Computed values

* BaCu₂O₂ (I4₁/amd): r2SCAN+U IR intensity of the strongest mode 536 km/mol per formula unit, total integrated infrared absorption intensity per unit volume 21.61 km/mol per Å³, fraction of the total IR intensity in the strongest line 30 %, frequency of the highest optical mode at q = 0 neglecting LO–TO splitting 593 1/cm